Simulation summary

Calculations on In2GaAl2O6N [P63mc] with r2SCAN yield a cell volume V (Z = 2) of 264.0 Å³ and a volume per atom of 11.00 Å³.

With r2SCAN, we obtain for TmMgGa [P-62m] a cell volume V of 194.0 Å³, a number of formula units Z of 3 and a volume per atom of 21.55 Å³.

Calculations on NbIrPb [F-43m] with r2SCAN yield a cell volume V of 249.1 Å³ and a number of formula units Z of 4.

Calculations on BiPdO3 [Cmcm] with r2SCAN+rVV10 yield a cell volume V of 250.2 Å³ and a number of atoms in the cell of 20.

Calculations on Sn2O3H2 [R-3] with SevenNet-0+D3(BJ) (machine-learned potential) (remark: doubtful: the cells may differ in a second way, such as a distortion that only some of them made, so their differences needn't come from the stated change) yield a cell volume V (hexagonal axes) of 1125 Å³ and a number of atoms in the cell of 84.

With r2SCAN+D4, we obtain for C8H6N2O2Te4 [P-1] a cell volume V (22 atoms) of 323.0 Å³ and a volume per atom of 14.68 Å³.

With WC, we obtain for Na2Se5 [C2/m] a cell volume V of 350.8 Å³, a number of formula units Z of 2 and a volume per atom of 25.06 Å³.

With r2SCAN, we obtain for ZrPd12Bi3 [P4/mmm] a cell volume V of 271.2 Å³, a number of atoms in the cell of 16 and a volume per atom of 16.95 Å³.

With PBE, we obtain for Ga2CO [P-6m2] a cell volume V (4 atoms) of 48.10 Å³.

Calculations on Ce2TiAlO6 [P4/mmm] with SevenNet-l3i5 (machine-learned potential) yield a cell volume V of 115.0 Å³ and a number of formula units Z of 1.

Calculations on thortveitite-type In2Ge2O7 with PBEsol yield a cell volume V of 286.5 Å³ and a number of atoms in the cell of 22.

Calculations on VCrRuAl [F-43m] with r2SCAN yield a cell volume V of 215.2 Å³, a number of atoms in the cell of 16 and a volume per atom of 13.45 Å³.

Calculations on Nb2O5 [Cmmm] with WC yield a cell volume V (Z = 2) of 193.8 Å³.

Calculations on NaHPO3F [Cc] with r2SCAN+rVV10 yield a cell volume V of 351.7 Å³, a number of atoms in the cell of 28 and a volume per atom of 12.56 Å³.

Calculations on Ba3Ti2SnO9 [Amm2] with MACE-MPA-0 (machine-learned potential) yield a cell volume V (30 atoms) of 409.4 Å³.

With r2SCAN-L, we obtain for MgSnO3 [Cmcm] a cell volume V (20 atoms) of 217.3 Å³.

Calculations on Rb5CuAs2 [P63/mmc] with r2SCAN+rVV10 yield a cell volume V of 586.7 Å³ and a number of atoms in the cell of 16.

With OFR2, we obtain for Ti3Nb [Amm2] a cell volume V (8 atoms) of 136.8 Å³.

With r2SCAN, we obtain for ZrSb12O20 [I23] a cell volume V of 1009 Å³ and a number of atoms in the cell of 66.

With r2SCAN+rVV10, we obtain for Sr3Hg11Te2 [R-3m] a cell volume V (hexagonal axes) of 1348 Å³ and a number of formula units Z of 3.

With LAK, we obtain for zinc-blende MgSe a cell volume V of 212.3 Å³ and a number of atoms in the cell of 8.

With r2SCAN, we obtain for CsCl-type MgRh a cell volume V (Z = 1) of 29.52 Å³ and a volume per atom of 14.76 Å³.

Calculations on Mg2Zr5C4N2 [P-3m1] with r2SCAN yield a cell volume V of 177.7 Å³ and a number of atoms in the cell of 13.

Calculations on Pt3Sb [I4/mmm] with r2SCAN yield a cell volume V of 135.4 Å³ and a number of atoms in the cell of 8.